DFT results

r2SCAN+rVV10 run on W3MoSe4S4 [P-6m2] finished: cell volume V = 232.0 Å³, number of atoms in the cell = 12
PET-MAD-S 1.6 (machine-learned potential) run on Cu2ZnSnS4 [I-42m] finished: volume of the conventional unit cell = 317.9 Å³, number of formula units Z = 2
DFT-PBEsol run on Sc3O [P63/mcm] finished: volume of the conventional unit cell = 141.6 Å³, number of atoms in the cell = 8, volume per atom = 17.70 Å³
DFT-r2SCAN run on Ta2Ti2GeSi [P4mm] finished: conventional cell volume (6 atoms) = 94.90 Å³
PET-OMat-S (machine-learned potential) run on orthorhombic ZnPt3 [Cmmm] finished: unit cell volume (Z = 2) = 121.4 Å³
r2SCAN+D3(BJ) run on trigonal SnCl2O3S2 [P3121] finished: unit cell volume = 469.5 Å³, number of atoms in the cell = 24
r2SCAN+U run on majindeite (Mo3Mg2O8) finished: conventional cell volume (Z = 2) = 285.2 Å³
r2SCAN0 run on γ-Si3N4 [Fd-3m] finished: volume of the conventional unit cell (56 atoms) = 453.6 Å³, volume per atom = 8.100 Å³
DFT-r2SCAN run on half-Heusler lithium zinc phosphide finished: unit cell volume (Z = 4) = 185.9 Å³
DFT-PBEsol run on monoclinic ordered In0.6Al0.4P [C2/m] finished: cell volume V (20 atoms) = 371.6 Å³
DFT-PBEsol run on fluorite-type MgF2 [Fm-3m] finished: volume of the unit cell = 120.3 Å³, number of formula units Z = 4
optB88-vdW run on spinel ZnGa2O4 [Fd-3m] finished: unit cell volume (Z = 8) = 597.0 Å³
DFT-r2SCAN run on ZrAsP [Pnma] finished: unit cell volume (12 atoms) = 215.0 Å³
DFT-r2SCAN run on orthorhombic AlCrMg14 [Amm2] finished: unit cell volume = 688.0 Å³, number of atoms in the cell = 32
DFT-r2SCAN run on monoclinic Nd5As2O10Cl [C2/m] finished: cell volume V = 576.4 Å³, number of atoms in the cell = 36
DFT-r2SCAN run on orthorhombic AlLuSi [Cmcm] finished: cell volume V (Z = 4) = 220.1 Å³, volume per atom = 18.34 Å³
DFT-r2SCAN run on tetragonal Cd2Hg [I4/mmm] finished: unit-cell volume = 136.9 Å³, number of formula units Z = 2, volume per atom = 22.82 Å³
DFT-r2SCAN run on CaPtIn2 [Cmcm] finished: unit-cell volume = 362.9 Å³, number of formula units Z = 4, volume per atom = 22.68 Å³
DFT (LDA) run on cubic SnAuPd2 [Fm-3m] finished: cell volume = 258.4 Å³, number of formula units Z = 4, volume per atom = 16.15 Å³
DFT-HSE06 run on orthorhombic Au5Pt [Cmmm] finished: conventional cell volume (12 atoms) = 205.5 Å³
SevenNet-l3i5 (machine-learned potential) run on trigonal ordered Mg0.5Cd0.5S [P3m1] finished: volume of the conventional unit cell = 98.61 Å³, number of atoms in the cell = 4
DFT-PBEsol run on tetragonal Al5Ni3PtRu [P4mm] finished: volume of the unit cell (10 atoms) = 125.5 Å³
DFT-HSE06 run on NiO [R-3m] finished: unit cell volume (hexagonal axes, 6 atoms) = 54.59 Å³, volume per atom = 9.098 Å³
DFT-PBEsol run on monoclinic ordered Mg0.25Zn0.75O [Pm] finished: unit cell volume (16 atoms) = 189.5 Å³
DFT-r2SCAN run on orthorhombic ZnHg2S3 [Cmc21] finished: unit cell volume (Z = 4) = 566.9 Å³
DFT-r2SCAN run on tetragonal Pd2ZnSiO5 [I41/a] finished: cell volume V (Z = 8) = 984.2 Å³, volume per atom = 13.67 Å³
PET-OMAD-S (machine-learned potential) run on Zr4WC5 [R-3m] finished: unit cell volume (hexagonal axes) = 362.6 Å³, number of atoms in the cell = 30, volume per atom = 12.09 Å³
vdW-DF3-opt2 run on orthorhombic VCu2RbS4 [Ama2] finished: unit cell volume (Z = 4) = 706.2 Å³
DFT-r2SCAN run on hexagonal Ga2Tb [P6/mmm] finished: unit cell volume (Z = 1) = 62.52 Å³
DFT-HSE06 run on wurtzite-derived zinc titanium nitride finished: unit cell volume = 191.7 Å³, number of formula units Z = 4
DFT-r2SCAN run on monoclinic Sn4Zr3Er2 [P21/c] finished: volume of the unit cell = 438.8 Å³, number of atoms in the cell = 18
r2SCAN+U run on KMnVO4 [I-4] finished: unit cell volume (14 atoms) = 262.1 Å³